Computed values

r2SCAN gives MoCr₂Ge [P4₂/mmc] a formation energy of 0.00 eV atom⁻¹.